DFT results

With PBE, we obtain for PdNi3GeSi3 (Pm, no. 6) a volume of the unit cell of 106.7 Å³, a number of atoms in the cell of 8 and a volume per atom of 13.34 Å³.